Task: estimate the HSE06+D3 result for orthorhombic Al2O (space group No. 69).
Answer: ρ_calc 2.31 g/cc and decomposition energy ΔEd (compound minus competing phases) 737 meV/atom

Task: estimate the DD-RSH-CAM result for a H interstitial defect (H_i) in trigonal Mg2CdO3 (space group No. 164) (remark: further charges may be stable).
Answer: (+1/-1) charge transition level above the VBM 4.84 eV and (+1/-1) charge transition level below the CBM 0.16 eV

Q: What does r²SCAN give for Nb14WIn (space group P4/mmm)?
A: The formation energy from the elements is -0.01 eV per atom.

Q: What does r2SCAN+rVV10 with HSE06 band edges give for a native Pb interstitial (Pb_i) in β-PbO (remark: further charges may be stable)?
A: The unpaired-spin count for q = +4 is 0.00, the unpaired-spin count for q = +3 is 1, the unpaired-spin count for q = +2 is 0.00, the unpaired-spin count for q = +1 is 1 and the unpaired-spin count for q = 0 is 0.00.

Q: What does r2SCAN+U shifted to the HSE06 gap give for triclinic Fe7O2F14 (space group No. 2)?
A: The computed absorption edge offset above Eg is 0.20 eV, the threshold energy for direct absorption of 10 per micrometer is 3.98 eV, the direct optical absorption coefficient α at λ = 589 nm is 0.20 per μm and the maximum theoretical PV efficiency for a 0.5-micrometer-thick absorber (direct absorption only) is 17.2 %.

Q: What does r2SCAN+rVV10 give for Y2Cl3 (space group C2/m) (at 600 K)?
A: The third-order force as a percentage of the second-order force for classical thermal displacements is 28, the four-phonon scattering as a percentage of all scattering of heat-carrying phonons is 12 and the coherences' conductivity κC as a percentage of total lattice thermal conductivity is 9.

Q: What does r2SCAN+rVV10 give for monoclinic Sc6SnBi2Te3 (space group No. 12)?
A: The real permittivity ε′ at 633 nm is 6.6 and the ε2 at 633 nm is 12.

Q: What does r2SCAN with HSE06 band edges give for a native O interstitial (O_i) in orthorhombic YVO4 (space group No. 63)?
A: The (-1/-2) charge transition level above the VBM is 3.12 eV and the (-1/-2) charge transition level below the CBM is 1.76 eV.

Q: What does r²SCAN give for trigonal Pt2Al3 (space group No. 164)?
A: The minimum platinum–aluminum bond distance d_min is 2.50 Å.

Q: What does PBEsol+DMFT give for monoclinic SrMnCl4 (space group No. 10) (on the lattice of CaMnCl4)?
A: The maximum dynamically screened moment of a d shell in the paramagnetic state is 4.869 μB and the largest instantaneous d-shell magnetic moment is 4.882 μB.

Q: What does r2SCAN shifted to the HSE06 gap give for monoclinic PdF2 (space group No. 14)?
A: The principal refractive index at 589 nm (axis close to the bc-plane normal) is 1.83, the refractive index at 8° from [001] at a wavelength of 589 nm is 2.06 and the real part of the refractive index for E ∥ b at 589 nm is 2.08.

Task: estimate the r²SCAN result for trigonal LaLuO3 (space group No. 156) (+1.6% biaxial strain in the (11-20) plane).
Answer: computed band gap Eg 4.51 eV
As measured, unstrained LaLuO3 (perovskite, Pnma) has an optical gap of 5.6 eV.

Task: estimate the r²SCAN result for a neutral O vacancy (next to 1 Ca, 1 In and 1 Os) in Ca2OsInO6 (space group P21/c) (40-atom cell, from the pure elements) (remark: not the ground state).
Answer: E_form 4.68 eV

Task: estimate the r2SCAN with HSE06 band edges result for a S antisite on the Ga site (SGa) in tetragonal AgGaS2 (in the growth that favours it most).
Answer: defect formation energy E^f for a mid-gap Fermi level 2.32 eV

Q: What does r2SCAN+rVV10 give for tetragonal Ba2AgIn7 (space group No. 115)?
A: The mean atomic volume is 28.6 Å³/atom.

Q: What does HSE give for a B–N defect pair (BSi–NO) in zircon-type HfSiO4 (remark: B_Si–N_O(+1) has rearranged away from the named sites)?
A: The net magnetic moment of the defect with charge +1 is 1 μB.

Q: What does r²SCAN give for substitutional P on the Si site at the C54-TiSi2(111)/Si(001) interface (1.12×10¹⁴ per cm²) (remark: an idealized interface; this method failed its lab check)?
A: The substitutional impurity energy in the bulk of the silicon, referenced to the principal interfacial site is 1.09 eV, the relative energy (Si site in the 7th atomic layer of Si vs. main interface site) is 0.97 eV, the relative energy (Si site in the 3rd Si atomic layer vs. main interface site) is 0.59 eV, the energy with respect to the main interfacial site when replacing Si in the first atomic layer of silicon is 0.20 eV, the ΔE(X_Si, layer 2 of C54-TiSi2), referenced to the main interface site is 0.00 eV and the relative energy of the substitutional impurity on the Si site in the third atomic layer of C54-TiSi2, referenced to the main interface site is 0.11 eV.

Task: estimate the PBE0 result for a Be–N defect pair (BeGa–NO) in monoclinic Ga2O3.
Answer: (-1/-2) charge transition level above the VBM 3.72 eV

Task: estimate the GGA-PBEsol result for tetragonal BaLa2Nb2O9 (space group No. 139).
Answer: conduction-band effective mass 0.42 m_0

Task: estimate the r2SCAN + SOC result for monoclinic BiSbTe3 (space group No. 10) (remark: The undoped crystal's own electrons and holes change the coefficient by 10 μV/K or more up to 10¹⁹ per cm³ at 300 K, up to 10²⁰ at 600 K and up to 10²⁰ at 900 K, and the second set's often at heavier doping and lower temperature too. Those values hang on the gap, and on giving electrons and holes the same relaxation time. r2SCAN usually makes a gap too narrow. HSE06 gives these bands a gap of 0.12 eV).
Answer: smallest principal value of intrinsic σ/τ at 300 K 0.19 ×10¹⁸ per Ω m s, smallest principal value of intrinsic σ/τ at 600 K 1.3 ×10¹⁸ per Ω m s and smallest principal value of intrinsic σ/τ at 900 K 2.8 ×10¹⁸ per Ω m s

Task: estimate the r²SCAN result for orthorhombic LiCaAs (space group No. 62).
Answer: single-axis rms displacement u_rms (Li, 0 K) 0.088 Å, single-axis rms displacement u_rms (Ca, 0 K) 0.053 Å and single-axis rms displacement u_rms (As, 0 K) 0.043 Å

Task: estimate the GGA-PBEsol result for tetragonal LaAu2Si2 (space group No. 139).
Answer: N(E) within ~0.2 eV of EF 0.265 states/eV per atom

Q: What does r²SCAN give for Rb3BaMg2F9 (space group P-3m1)?
A: The mean Bader atomic volume of rubidium is 24.6 Å3, the mean Bader atomic volume of barium is 24.2 Å3, the mean Bader atomic volume of magnesium is 4.6 Å3 and the mean Bader atomic volume of fluorine is 15.7 Å3.

Task: estimate the r²SCAN result for trigonal RbNaPdF6 (space group No. 149).
Answer: number of electrons in occupied 4p states per Rb atom 6.0, rubidium 4p band centre (filled states only, valence band top at zero) -7.27 eV, number of electrons in occupied 4d states per Pd atom 7.5, palladium 4d band centre (filled states only, valence band top at zero) -3.11 eV, number of electrons in occupied 2p states per F atom 5.6 and fluorine 2p band centre (filled states only, valence band top at zero) -2.32 eV